Calculated properties

- Ac(HSO4)3 (space group P63, No. 173): DFT (r2SCAN) electrons per atom (filled shells, Ac 6d) 1.0, band centre from the valence band top (filled shells, Ac 6d) -4.53 eV, electrons per atom (filled shells, Ac 5f) 0.4, band centre from the valence band top (filled shells, Ac 5f) -3.41 eV, electrons per atom (filled shells, H 1s) 0.3, band centre from the valence band top (filled shells, H 1s) -8.08 eV
- Ca4OCl6 (space group P63mc, No. 186): DFT (r2SCAN) highest phonon frequency 476 cm-1, highest longitudinal phonon frequency at gamma 476 cm-1, mean phonon frequency 184 cm-1, Debye temperature of the mean phonon frequency 353 K, widest phonon gap 90 cm-1, zero point energy 34.2 meV/atom
- Y2InAs (yttrium indium arsenide) (space group Cmcm, No. 63): r2SCAN+rVV10 interband ε2 (3 eV) 11, interband ε2 (5 eV) 8.5
- VMo2O6 (vanadium molybdenum oxide) (space group P42/mnm, No. 136), neutral missing vanadium atom (Va_V), vanadium-rich environment: r2SCAN+U defect formation energy 5.50 eV